Calculated properties

Compound  Space group  Functional  Result
bcc indium  -  PET-MAD-S 1.6 (machine-learned potential)  volume of the unit cell 52.85 Å³; number of atoms in the cell 2; volume per atom 26.42 Å³
Gd₅Rh₃  #193  r2SCAN meta-GGA  cell volume V (16 atoms) 381.1 Å³
Li₅IrZn₂  #166  r2SCAN meta-GGA  unit cell volume (hexagonal axes) 363.1 Å³; number of formula units Z 3
SrNiSi2  R-3m  GGA-PBEsol  unit cell volume (hexagonal axes, 12 atoms) 221.9 Å³
ZrMoRu₂P₂  #11  GGA-PBEsol  unit-cell volume 169.0 Å³; number of atoms in the cell 12
Ca8HfTi7O24  I4/m  HSE06 hybrid DFT  conventional cell volume 908.0 Å³; number of formula units Z 2
AuAg  P-6m2  EAM (force field)  volume of the unit cell (Z = 1) 33.69 Å³; volume per atom 16.85 Å³
ordered Mg₀.₂₅Zn₀.₇₅Se  #121  r2SCAN meta-GGA  unit cell volume 377.6 Å³; number of atoms in the cell 16
Sn5Se2I6  C2/m  r2SCAN+rVV10  unit cell volume (Z = 2) 915.5 Å³
MoWO₆  #99  GGA-PBEsol  cell volume V 111.5 Å³; number of formula units Z 1; volume per atom 13.94 Å³
ordered Mg₀.₅Hg₀.₅S₅  #12  PBE+D3(BJ)  volume of the unit cell (24 atoms) 527.2 Å³
Mn₃Co₄Si  #123  GGA-PBEsol  conventional cell volume 87.61 Å³; number of formula units Z 1
NaBeSi3P5  C2/c  r2SCAN+rVV10  conventional cell volume 3046 Å³; number of atoms in the cell 160; volume per atom 19.04 Å³
HfSHBr  #160  r2SCAN+rVV10  conventional cell volume (hexagonal axes, 12 atoms) 212.2 Å³
Ra₂MoO₅  #33  r2SCAN meta-GGA  volume of the conventional unit cell (32 atoms) 531.8 Å³
BaSr2BPO3  P63mc  MACE-MPA-0 (machine-learned potential)  unit-cell volume 320.1 Å³; number of formula units Z 2
MoFe₂B₄  #71  SevenNet-l3i5 (machine-learned potential)  unit cell volume 116.5 Å³; number of atoms in the cell 14; volume per atom 8.325 Å³
hexagonal FeGe  P6/mmm  MACE-MPA-0 (machine-learned potential)  volume of the unit cell (6 atoms) 85.15 Å³; volume per atom 14.19 Å³
AgHg2TlTe4  I-42m  PET-OMat-S+D3(BJ) (machine-learned potential)  cell volume (16 atoms) 559.5 Å³
BaNbNO₂  #99  MACE-MPA-0 (machine-learned potential)  conventional cell volume (Z = 1) 74.47 Å³
Li₂In₂GeS₆  #9  HSE06+D3  volume of the conventional unit cell (Z = 4) 941.2 Å³
CsPbBr₃ (cesium lead bromide)  #63  GGA-PBEsol  unit cell volume (20 atoms) 742.2 Å³
LiYbTe2  R-3m  GGA-PBEsol  unit cell volume (hexagonal axes) 320.6 Å³; number of formula units Z 3
CoRh₅Ir₆  #71  r2SCAN meta-GGA  unit cell volume 330.5 Å³; number of atoms in the cell 24